Mn3TeO6 (R-3, #148)
functional: TASK
maximum spin magnetic moment on a single atom: 4.630 μ_B
median energy of optical excitations: 10.35 eV